Computed values

Formula & Symmetry & System & Theory & Remark & Result \\
\hline
F-43m GaP(110) on top of R-3c TeO3(01-12) & - & - & r2SCAN+rVV10 with HSE06 band edges & - & valence offset (film less substrate) 2.44 eV; conduction offset (film less substrate) 1.51 eV \\
ordered Sn0.4Ge0.6Se0.2Te0.8 & Imm2 & - & PET-OMat-S (machine-learned potential) & without LO-TO splitting & highest zone-center phonon 168 cm-1 \\
InAu4Ca3 & R-3m & - & r2SCAN & - & field gradient Vzz (In) 2.12 ×10²¹ V/m²; field gradient's asymmetry (In) 0.00; quadrupole coupling size (In) 39.6 MHz; highest NQR line (In) 6.60 MHz \\
NaYO2 & P6_3/mmc & - & r2SCAN & - & calculated band gap 2.38 eV \\
BaPdPtGa3 & Cmcm & - & r2SCAN & - & plasma frequency 2.86 eV; rms Fermi velocity 4.06 ×10⁵ m/s; resistivity times mean free path 26.3 ×10⁻¹⁶ Ω m²; lowest plasma frequency 2.34 eV; highest plasma frequency 3.36 eV; resistivity times mean free path along best axis 20.6 ×10⁻¹⁶ Ω m² \\
C2/c ZnSiO3(100) grown on P4_2/mnm MgF2(101) & - & - & r2SCAN+rVV10 & - & work of separation 0.888 J/m²; shortest distance across 1.99 Å; interface dipole -1.53 eV \\
Ba2BiInS5 & Cmc21 & interstitial H & r2SCAN+rVV10 with HSE06 band edges & - & transition level above valence band (+1/-1) 1.69 eV; transition level below conduction band (+1/-1) 0.59 eV \\
Hg3Ni6V2Ta & Cmmm & - & AM05 & - & calculated band gap 0.00 eV \\
AlN & - & hole transport & HSE06 with spin–orbit coupling & - & Seebeck coefficient at 900 K (doping 1e+18 per cm³) 732 μV/K; Seebeck coefficient at 900 K (doping 1e+19 per cm³) 534 μV/K; Seebeck coefficient at 900 K (doping 1e+20 per cm³) 341 μV/K; Seebeck coefficient at 900 K (doping 1e+21 per cm³) 185 μV/K \\
Au4AgSc5 & P4/mmm & - & r2SCAN & - & absorption of a small sphere in water (400 to 700 nm) 26 μm²/μm³; absorption of a small sphere in water (700 to 1350 nm) 9.7 μm²/μm³ \\
PtBa2(11-20) & R-3m & d_slab = 11.3 Å & HSE06 & - & density of states within about 0.2 eV of the Fermi level 0.531 states/eV per atom \\
VWPt6 & P-6m2 & - & r2SCAN & - & volume 15.1 Å³/atom \\